Within DFT-r2SCAN, Ni<sub>3</sub>Cu [P-6m2] is found to have a unit cell volume (4 atoms) of 43.08 Å³.
FeH<sub>2</sub>F<sub>5</sub> [C2/c] was studied in DFT-r2SCAN, where its unit cell volume (32 atoms) equals 371.2 Å³.
Within MACE-MPA-0 (machine-learned potential), Nb<sub>5</sub>Ir [P2/m] is found to have a unit cell volume of 104.3 Å³ and a number of atoms in the cell of 6.
SnPb<sub>2</sub>CdS<sub>4</sub> [P4/mmm] was studied in BLYP, where its unit cell volume equals 218.1 Å³, its number of atoms in the cell equals 8 and its volume per atom equals 27.26 Å³.
Rb6Li2Ag4BiSb3 [Cm] was studied in DFT-PBEsol, where its unit cell volume (32 atoms) equals 1088 Å³.
HgFe2S4 [P-42m] was studied in DFT-r2SCAN, where its unit cell volume equals 156.7 Å³ and its number of atoms in the cell equals 7.
Sr<sub>2</sub>ScAuO<sub>6</sub> [Fm-3m] was studied in DFT-r2SCAN, where its unit cell volume equals 517.5 Å³, its number of formula units Z equals 4 and its volume per atom equals 12.94 Å³.
CuNiMnO<sub>4</sub> [Imma] was studied in r²SCAN+U, where its unit cell volume (Z = 4) equals 284.8 Å³.
ZrTa<sub>2</sub>Mo<sub>6</sub> [P-31m] was studied in HSE12s+SOC, where its unit cell volume (Z = 1) equals 148.2 Å³.
Within HSE06+D3, Hg<sub>2</sub>CdTe<sub>2</sub>Se [Cmc2<sub>1</sub>] is found to have a unit cell volume of 757.0 Å³ and a number of formula units Z of 4.
Co3GeO4 [I-42m] was studied in DFT-PBEsol, where its unit cell volume (Z = 2) equals 178.5 Å³.
Cu2InAlS2Se2 [C2] was studied in DFT-HSE06, where its unit cell volume equals 346.4 Å³, its number of formula units Z equals 2 and its volume per atom equals 21.65 Å³.
Within DFT-PBEsol, orthorhombic lanthanum gallate [Pnma] is found to have a unit cell volume of 234.8 Å³ and a number of atoms in the cell of 20.
Within MACE-MPA-0 (machine-learned potential), HfZrTi2O8 [Pmm2] is found to have a unit cell volume of 158.7 Å³ and a number of formula units Z of 1.
Within TPSS, Ta2NbVO10 [P-4m2] is found to have a unit cell volume of 196.3 Å³, a number of formula units Z of 1 and a volume per atom of 14.02 Å³.
Within DFT-PBE, LaGaGe [P-6m2] is found to have a unit cell volume of 71.23 Å³ and a number of atoms in the cell of 3.
Within DFT-r2SCAN, CeSbN [P4/nmm] is found to have a unit cell volume (6 atoms) of 131.5 Å³.
In<sub>2</sub>Sn<sub>17</sub> [P1] was studied in DFT-r2SCAN, where its unit cell volume equals 697.9 Å³, its number of formula units Z equals 1 and its volume per atom equals 36.73 Å³.
sulvanite-type copper vanadium telluride was studied in r²SCAN+rVV10, where its unit cell volume equals 200.5 Å³, its number of atoms in the cell equals 8 and its volume per atom equals 25.06 Å³.
ordered Ba<sub>0.5</sub>Sr<sub>0.5</sub>RuRhAs<sub>2</sub> [P-4m2] was studied in DFT-r2SCAN, where its unit cell volume equals 207.9 Å³ and its number of atoms in the cell equals 10.
Within DFT-PBEsol, Zr6AlGaN2 [Amm2] is found to have a unit cell volume of 338.3 Å³ and a number of formula units Z of 2.
VMoCl6 [P-31m] was studied in vdW-DF-cx, where its unit cell volume (Z = 1) equals 189.2 Å³.
Within r²SCAN+U, Cs<sub>9</sub>Mn<sub>5</sub>F<sub>24</sub> [P4/mmm] is found to have a unit cell volume of 737.2 Å³ and a number of atoms in the cell of 38.
Pd<sub>2</sub>CuSn [P-6m2] was studied in DFT-PBEsol, where its unit cell volume (Z = 1) equals 70.47 Å³.
Within DFT-r2SCAN, MoTi<sub>3</sub>NbN<sub>5</sub> [I4mm] is found to have a unit cell volume of 198.4 Å³ and a number of formula units Z of 2.
TiAl<sub>3</sub> (titanium trialuminide) [Fmmm] was studied in EAM (force field) (remark: doubtful: it relaxed to a cell whose proportions differ from the given one's by over 8%), where its unit cell volume equals 273.2 Å³, its number of atoms in the cell equals 16 and its volume per atom equals 17.08 Å³.
1T-chromium ditelluride was studied in r²SCAN+rVV10, where its unit cell volume equals 77.97 Å³ and its number of formula units Z equals 1.
Within PBEsol+D3, zinc-blende cadmium sulfide [F-43m] is found to have a unit cell volume of 195.2 Å³ and a number of formula units Z of 4.
Within DFT-r2SCAN, ordered CoSb<sub>1.25</sub>As<sub>0.75</sub> [P1] is found to have a unit cell volume (12 atoms) of 219.7 Å³.
Within DFT-PBEsol, TiWZn<sub>4</sub> [P4/mmm] is found to have a unit cell volume (6 atoms) of 85.44 Å³.
Al₂TeSSe [Cc, monoclinic] was studied in PBEsol+D3(BJ), where its unit cell volume equals 525.4 Å³, its number of atoms in the cell equals 20 and its volume per atom equals 26.27 Å³.
Within PET-OMAD-S (machine-learned potential), RbAuO2 [Cmcm] is found to have a unit cell volume (Z = 4) of 345.6 Å³.